{"formula": "SnZr3H", "sg": "Pm-3m", "xc": "DFT-HSE06", "remark": "doubtful: the cell is unstable against strain in DFT", "stiffness matrix element C11 [GPa]": 114.2, "stiffness matrix element C12 [GPa]": 119.2, "stiffness matrix element C44 [GPa]": 84.49}
{"formula": "Zr8Pd", "sg": "I4/mmm", "xc": "PET-MAD-S 1.6 (machine-learned potential)", "stiffness matrix element C11 [GPa]": -55.88, "stiffness matrix element C12 [GPa]": 222.4, "stiffness matrix element C13 [GPa]": 72.66, "stiffness matrix element C33 [GPa]": 109.1, "stiffness matrix element C44 [GPa]": 41.86}